InGaAl₅As₇ in R3m, #160 by PET-OMAD-S (machine-learned potential) → volume of the unit cell (hexagonal axes, 42 atoms) 991.2 Å³
Cs₂RbInSb₂ in Ibam, #72 by r²SCAN+rVV10 → cell volume V 1054 Å³, number of formula units Z 4
Cs₂MoAs₂O₉ in P1̄, #2 by r²SCAN → unit cell volume 509.6 Å³, number of atoms in the cell 28
CeNi₂ in I4/mmm, #139 by PBE → unit cell volume (Z = 4) 203.8 Å³
Ba₃Ge₂ in R3̄, #148 by r²SCAN → conventional cell volume (hexagonal axes, Z = 9) 1791 Å³
NbW in Pm-3m by PBE → unit cell volume 33.89 Å³, number of formula units Z 1
ordered In₀.₈Al₀.₂Sb in I4̄m2, #119 by HISS → volume of the conventional unit cell (20 atoms) 664.2 Å³
ordered ZnS₀.₅Se₀.₅ in Cm, #8 by r²SCAN → cell volume V 338.1 Å³, number of atoms in the cell 16
Y(OH)₂Br in P2₁/m, #11 by r²SCAN+rVV10 → unit cell volume 150.1 Å³, number of formula units Z 2, volume per atom 12.51 Å³
marcasite FeS₂ by r²SCAN+SOC → cell volume V 80.88 Å³, number of atoms in the cell 6, volume per atom 13.48 Å³
HfZr₂VN₄ in Pmm2, #25 by PET-OMat-S (machine-learned potential) → unit cell volume (Z = 1) 90.76 Å³
Ti₃GaN in Cmcm, #63 by HSE12s → unit cell volume 266.9 Å³, number of formula units Z 4, volume per atom 13.35 Å³
MgLa₂TiO₆ in C2/m, #12 by HSE06 → volume of the unit cell (20 atoms) 241.3 Å³
YCuBC in P4/nmm, #129 by PBEsol → volume of the unit cell (Z = 2) 97.98 Å³, volume per atom 12.25 Å³
ScIn₂ in Cmmm, #65 by r²SCAN → volume of the unit cell (Z = 4) 270.8 Å³
Mo₂O₃ in R3̄c, #167 by r²SCAN → unit cell volume (hexagonal axes, Z = 6) 313.8 Å³
hexagonal close-packed Pd by PBEsol → unit cell volume 29.20 Å³, number of atoms in the cell 2
AuTeI in P21/c by PBE → unit cell volume (12 atoms) 452.4 Å³
HoTl₃ in Pm3̄m, #221 by PBE → unit cell volume 108.4 Å³, number of formula units Z 1
Co₃Pd₂Pt₃ in P3m1, #156 by LDA → volume of the unit cell 105.2 Å³, number of formula units Z 1
TlInSe₂ in I4̄m2, #119 by r²SCAN+rVV10 → unit-cell volume 229.5 Å³, number of atoms in the cell 8, volume per atom 28.69 Å³
MnP-type PdSi by PBE → volume of the unit cell 120.8 Å³, number of formula units Z 4
CaIn₂P₂ in P6₃/mmc, #194 by r²SCAN+rVV10 → volume of the unit cell 245.1 Å³, number of atoms in the cell 10
ScNbO₄ in C2/c, #15 by HSE06 → unit cell volume (24 atoms) 262.1 Å³
ScNiSi₂ in Immm, #71 by r²SCAN → unit cell volume 470.4 Å³, number of atoms in the cell 32
Ru₂AlO₄ in Fd3̄m, #227 by PET-OMat-S (machine-learned potential) → unit cell volume 601.6 Å³, number of atoms in the cell 56, volume per atom 10.74 Å³
In₃NAs₂ in I4̄m2, #119 by PBE → conventional cell volume 292.4 Å³, number of formula units Z 2
Rb₂ZrI₄Br₂ in I4/mmm, #139 by r²SCAN+rVV10 → unit cell volume 704.5 Å³, number of formula units Z 2, volume per atom 39.14 Å³
WMo₂ReS₈ in P3m1, #156 by PBE+D3(BJ) → conventional cell volume (12 atoms) 206.4 Å³, volume per atom 17.20 Å³
ZrWS4 in Cm by r²SCAN+D3(BJ) → unit cell volume (Z = 2) 238.1 Å³
TaWMoRu in F4̄3m, #216 by PBEsol → volume of the conventional unit cell (Z = 4) 247.0 Å³
Mg₂TiPb in P4/mmm, #123 by MACE-MPA-0 (machine-learned potential) → conventional cell volume (Z = 1) 83.46 Å³